Calculated properties

Ni on Mg's site in MgHg3Te4 (space group P-43m) was studied in r2SCAN+rVV10 with HSE06 band edges, where its transition level above valence band (+1/0) equals 0.02 eV, its transition level below conduction band (+1/0) equals 0.74 eV, its transition level above valence band (0/-1) equals 0.73 eV and its transition level below conduction band (0/-1) equals 0.04 eV.
Within r2SCAN with HSE06 band edges, F on O's site in HfGe2O6 (space group C2/c) (site 8f at 0.13 0.49 0.95) (remark: further charges may be stable) is found to have a transition level above valence band (+1/-1) of 3.99 eV and a transition level below conduction band (+1/-1) of 1.98 eV.
Within HSE06, a missing O atom in La₂ZnPdO₆ (space group #14) (crystallographic site 4e, x/a = 0.34, y/b = 0.21, z/c = 0.05) (remark: further charges may be stable) is found to have a transition level above valence band (+2/+1) of 0.73 eV, a transition level below conduction band (+2/+1) of 2.21 eV, a transition level above valence band (+1/0) of 1.44 eV and a transition level below conduction band (+1/0) of 1.50 eV.
The vanadium self-interstitial in V₂Te₂O₉ (space group #14) was studied in r2SCAN with HSE06 band edges (remark: further charges may be stable), where its transition level above valence band (+5/+4) equals 1.49 eV, its transition level below conduction band (+5/+4) equals 1.74 eV, its transition level above valence band (+4/+2) equals 1.86 eV, its transition level below conduction band (+4/+2) equals 1.37 eV, its transition level above valence band (+2/+1) equals 2.24 eV and its transition level below conduction band (+2/+1) equals 0.99 eV.
Se vacancy in Ge8Se7S (space group P-1) (site 2i at 0.39 0.41 0.65) was studied in HSE06 (remark: further charges may be stable), where its transition level above valence band (+2/0) equals 0.56 eV and its transition level below conduction band (+2/0) equals 0.87 eV.
Se on Al's site in amorphous Al2O3 (mean over sites) was studied in HSE06 (remark: this method failed its lab check; a learned potential made the glass), where its transition level above valence band (+3/+1) equals 0.23 eV and its transition level below conduction band (+3/+1) equals 5.23 eV.
Within HSE06, C on O's site in CsTa3O6(SeO3)2 (space group P-3m1) (site 6i at 0.49 0.51 0.82) (remark: further charges may be stable) is found to have a transition level above valence band (+4/+2) of 2.58 eV, a transition level below conduction band (+4/+2) of 1.56 eV, a transition level above valence band (+2/-2) of 3.38 eV and a transition level below conduction band (+2/-2) of 0.77 eV.
Within r2SCAN with HSE06 band edges, Zr substituting for Lu in Lu₆Ge₄O₁₇ (space group #13) (Wyckoff position 4g (0.33, 0.41, 0.69)) is found to have a transition level above valence band (+1/-1) of 4.21 eV and a transition level below conduction band (+1/-1) of 1.16 eV.
Within r2SCAN with HSE06 band edges, Mg vacancy in bridgmanite (MgSiO3) (space group Pnma) (remark: further charges may be stable) is found to have a transition level above valence band (+3/+2) of 0.47 eV, a transition level below conduction band (+3/+2) of 7.47 eV, a transition level above valence band (-1/-2) of 2.14 eV and a transition level below conduction band (-1/-2) of 5.80 eV.
A Te-on-Hg antisite defect in ordered Hg₀.₅Cd₀.₅Te (space group #115) was studied in HSE06 (remark: further charges may be stable), where its transition level above valence band (+2/+1) equals 0.17 eV, its transition level below conduction band (+2/+1) equals 0.55 eV, its transition level above valence band (+1/0) equals 0.30 eV and its transition level below conduction band (+1/0) equals 0.42 eV.
Within r2SCAN, a complex of Ta substituting for Hf and La substituting for Hf in ordered Hf₀.₅Zr₀.₅O₂ (space group #7) (ordered arrangement of the alloy atoms) (remark: some electrons of La_Hf–Ta_Hf(-3) may be the host's own) is found to have a transition level above valence band (-2/-3) of 4.43 eV.
A missing Ga atom in AgCd₂GaSe₄ (space group #121) was studied in r2SCAN+rVV10 with HSE06 band edges (remark: further charges may be stable), where its transition level above valence band (+2/0) equals 0.15 eV, its transition level below conduction band (+2/0) equals 1.29 eV, its transition level above valence band (0/-1) equals 0.79 eV, its transition level below conduction band (0/-1) equals 0.66 eV, its transition level above valence band (-1/-2) equals 0.95 eV and its transition level below conduction band (-1/-2) equals 0.49 eV.
A missing P atom in Ca₃Ge₂P₄ (space group #14) (crystallographic site 4e, x/a = 0.0, y/b = 0.56, z/c = 0.75) was studied in HSE06 (remark: further charges may be stable), where its transition level above valence band (+1/0) equals 1.34 eV and its transition level below conduction band (+1/0) equals 0.04 eV.
Within r2SCAN with HSE06 band edges, interstitial N in Al11O15N (space group P1) (remark: further charges may be stable) is found to have a transition level above valence band (+1/0) of 2.66 eV and a transition level below conduction band (+1/0) of 3.30 eV.
A complex of the H interstitial and Zn substituting for Sn in rutile tin(IV) oxide was studied in PBE0 (remark: the host may rearrange around Zn_Sn–H_i(+1)), where its transition level above valence band (+1/0) equals 1.10 eV.
Pm substituting for In in ordered In₀.₂Al₀.₈Sb (space group #44) was studied in HSE06 (remark: 4f levels left out), where its transition level above valence band (0/-1) equals 1.58 eV and its transition level below conduction band (0/-1) equals 0.03 eV.
Within r2SCAN, Ga on Zn's site next to N on O's site in InGaZnO4 (space group P2/m) (an ordered alloy) (remark: Ga_Zn–N_O(+4) may not be converged) is found to have a transition level above valence band (+4/+1) of -0.57 eV.
Sc substituting for Hf in rutile hafnium(IV) oxide was studied in r2SCAN with HSE06 band edges (remark: further charges may be stable), where its transition level above valence band (0/-1) equals 0.60 eV and its transition level below conduction band (0/-1) equals 5.04 eV.
Within HSE06, C substituting for As in wurtzite aluminium arsenide is found to have a transition level above valence band (0/-1) of 0.09 eV and a transition level below conduction band (0/-1) of 2.30 eV.
The H interstitial in GaS (gallium monosulfide) (space group #187) was studied in HSE06, where its transition level above valence band (+1/-1) equals 1.30 eV and its transition level below conduction band (+1/-1) equals 1.10 eV.
Within HSE06, Li on Ca's site in CaV2O6 (space group C2/m) (remark: further charges may be stable) is found to have a transition level above valence band (0/-1) of 0.75 eV and a transition level below conduction band (0/-1) of 3.75 eV.
Within r2SCAN with HSE06 band edges, the Cr interstitial in GaN (gallium mononitride) (remark: further charges may be stable) is found to have a transition level above valence band (+3/+2) of 1.62 eV, a transition level below conduction band (+3/+2) of 1.58 eV, a transition level above valence band (+2/+1) of 2.38 eV and a transition level below conduction band (+2/+1) of 0.82 eV.
Within r2SCAN, a complex of a missing In atom and N substituting for O in bixbyite diindium trioxide (space group #206) is found to have a transition level above valence band (+4/+2) of 0.16 eV and a transition level above valence band (+2/0) of 1.54 eV.
Within r2SCAN with HSE06 band edges, vanadium substituting for Pd in Ca₂PdO₄ (space group #55) (remark: further charges may be stable) is found to have a transition level above valence band (+1/0) of 1.42 eV and a transition level below conduction band (+1/0) of 1.02 eV.